Computed values

We ran r2SCAN + SOC on p-type conduction in WSe2 (tungsten diselenide) [P-6m2] (remark: The undoped crystal's own electrons and holes change the coefficient by 10 μV/K or more up to 10¹⁸ per cm³ at 900 K, and the second set's often at heavier doping and lower temperature too. Those values hang on the gap, and on giving electrons and holes the same relaxation time. r2SCAN usually makes a gap too narrow. HSE06 gives these bands a gap of 1.42 eV) and found that its largest ratio of power factor to scattering time at 300 K is 9.6 ×10¹⁰ W/(m K² s), its largest ratio of power factor to scattering time at 600 K is 24 ×10¹⁰ W/(m K² s) and its largest ratio of power factor to scattering time at 900 K is 38 ×10¹⁰ W/(m K² s).